Computed values

With r²SCAN, we obtain for Mo1 Rh4 W1 [C2/m] a V_zz at the W nucleus of -3.45 ×10²¹ V/m², a W-site field-gradient asymmetry parameter of 0.92, a V_zz at the Mo nucleus of -1.71 ×10²¹ V/m², a Mo-site field-gradient asymmetry parameter of 0.48, a Mo quadrupolar coupling constant C_Q (absolute value) of 0.907 MHz and a highest ν_NQR(Mo) of 0.261 MHz. Calculations on Co1 Ga1 Mn1 Se4 [P4₁22] with r²SCAN yield a V_zz at the Co nucleus of -1.54 ×10²¹ V/m², a Co-site field-gradient asymmetry parameter of 0.13, a Co quadrupolar coupling constant C_Q (absolute value) of 15.6 MHz, a highest ν_NQR(Co) of 3.35 MHz, a V_zz at the Mn nucleus of -0.70 ×10²¹ V/m² and a Mn-site field-gradient asymmetry parameter of 0.54. With r²SCAN, we obtain for La2 O2 P2 Pd1 Rh1 [P4̄m2] a V_zz at the P nucleus of 1.15 ×10²¹ V/m² and a P-site field-gradient asymmetry parameter of 0.91. Calculations on B1 Cs1 O2 [R3̄c] with r²SCAN yield a V_zz at the Cs nucleus of -5.16 ×10²¹ V/m², a Cs-site field-gradient asymmetry parameter of 0.56, a Cs quadrupolar coupling constant C_Q (absolute value) of 0.428 MHz, a highest ν_NQR(Cs) of 0.089 MHz, a V_zz at the B nucleus of 2.44 ×10²¹ V/m² and a B-site field-gradient asymmetry parameter of 0.76. With r²SCAN, we obtain for Al1 C1 Nb1 Ti2 [P4/mmm] a V_zz at the Ti nucleus of -12.4 ×10²¹ V/m², a Ti-site field-gradient asymmetry parameter of 0.39, a Ti quadrupolar coupling constant C_Q (absolute value) of 74.1 MHz, a highest ν_NQR(Ti) of 15.6 MHz, a V_zz at the Nb nucleus of -21.9 ×10²¹ V/m² and a Nb-site field-gradient asymmetry parameter of 0.00. Calculations on Ru4Ga3Al [Pmmm] with r²SCAN yield a V_zz at the Al nucleus of -0.32 ×10²¹ V/m², an Al-site field-gradient asymmetry parameter of 0.31, an Al quadrupolar coupling constant C_Q (absolute value) of 1.13 MHz and a highest ν_NQR(Al) of 0.334 MHz. With r²SCAN, we obtain for TiMoB [Cmcm] a V_zz at the Ti nucleus of 1.13 ×10²¹ V/m², a Ti-site field-gradient asymmetry parameter of 0.07, a Ti quadrupolar coupling constant C_Q (absolute value) of 6.72 MHz, a highest ν_NQR(Ti) of 1.44 MHz, a V_zz at the Mo nucleus of -2.42 ×10²¹ V/m² and a Mo-site field-gradient asymmetry parameter of 0.92. With r²SCAN, we obtain for Al1 Ba1 Mg1 Sn2 [I4̄m2] a V_zz at the Sn nucleus of -18.1 ×10²¹ V/m² and a Sn-site field-gradient asymmetry parameter of 0.68. Calculations on delafossite LuAgO₂ with r²SCAN yield a V_zz at the O nucleus of 5.71 ×10²¹ V/m², an O-site field-gradient asymmetry parameter of 0.00, an O quadrupolar coupling constant C_Q (absolute value) of 3.53 MHz and a highest ν_NQR(O) of 1.06 MHz. With r2SCAN+U, we obtain for Ga1 Mn1 Nb1 O6 [P4₂nm] a V_zz at the Mn nucleus of -0.70 ×10²¹ V/m², a Mn-site field-gradient asymmetry parameter of 0.63, a Mn quadrupolar coupling constant C_Q (absolute value) of 5.56 MHz, a highest ν_NQR(Mn) of 1.56 MHz, a V_zz at the Ga nucleus of -1.67 ×10²¹ V/m² and a Ga-site field-gradient asymmetry parameter of 0.06. With r²SCAN, we obtain for C1 Cd1 F1 K1 O3 [P6̄c2] a V_zz at the F nucleus of 7.99 ×10²¹ V/m² and a F-site field-gradient asymmetry parameter of 0.00. With r²SCAN, we obtain for Cu2 Eu1 [Imma] a V_zz at the Eu nucleus of -2.84 ×10²¹ V/m², a Eu-site field-gradient asymmetry parameter of 0.19, a Eu quadrupolar coupling constant C_Q (absolute value) of 62.0 MHz, a highest ν_NQR(Eu) of 18.5 MHz, a V_zz at the Cu nucleus of 2.77 ×10²¹ V/m² and a Cu-site field-gradient asymmetry parameter of 0.32. Calculations on Cu1 La6 Pd1 [I4/mmm] with r²SCAN yield a V_zz at the Pd nucleus of -2.44 ×10²¹ V/m², a Pd-site field-gradient asymmetry parameter of 0.00, a Pd quadrupolar coupling constant C_Q (absolute value) of 38.9 MHz, a highest ν_NQR(Pd) of 11.7 MHz, a V_zz at the Cu nucleus of -2.40 ×10²¹ V/m² and a Cu-site field-gradient asymmetry parameter of 0.00. With r2SCAN+rVV10, we obtain for K2 Pb2 S2 Se1 [C2/m] a V_zz at the Se nucleus of 20.0 ×10²¹ V/m², a Se-site field-gradient asymmetry parameter of 0.33, a V_zz at the S nucleus of 3.64 ×10²¹ V/m², a S-site field-gradient asymmetry parameter of 0.02, a S quadrupolar coupling constant C_Q (absolute value) of 6.11 MHz and a highest ν_NQR(S) of 3.05 MHz. With r²SCAN, we obtain for Gd2 N4 U1 [Pbam] a V_zz at the Gd nucleus of -11.7 ×10²¹ V/m², a Gd-site field-gradient asymmetry parameter of 0.05, a Gd quadrupolar coupling constant C_Q (absolute value) of 359 MHz and a highest ν_NQR(Gd) of 179 MHz. Calculations on Al2 Ru3 Ta1 [P4/mmm] with r²SCAN yield a V_zz at the Ta nucleus of 6.12 ×10²¹ V/m², a Ta-site field-gradient asymmetry parameter of 0.00, a Ta quadrupolar coupling constant C_Q (absolute value) of 469 MHz, a highest ν_NQR(Ta) of 101 MHz, a V_zz at the Al nucleus of -0.29 ×10²¹ V/m² and an Al-site field-gradient asymmetry parameter of 0.00.